Task: estimate the rev-vdW-DF2 result for Sn2Re2Se5Te3 (space group P3m1, #156).
Answer: unit cell volume 300.1 Å³ and number of formula units Z 1